Simulation summary

| crystal | symmetry | case | theory | result |
|---|---|---|---|---|
| O9P2Pb4 | P2_1/c | - | r2SCAN | distance to the next valence band 0.00 eV |
| InGaPSb | R3m | - | HSE06 | computed band gap 0.00 eV |
| BO3SbSr3 | P6_3/mmc | Si on the B site (Si_{B}) | r2SCAN with HSE06 band edges | unpaired electrons (charge +1) 0.00; unpaired electrons (charge 0) 1; unpaired electrons (charge -1) 0.00 |
| ordered Mg0.5Cd0.5S | P3m1 | - | HSEsol | mean electron effective mass 0.21 electron masses |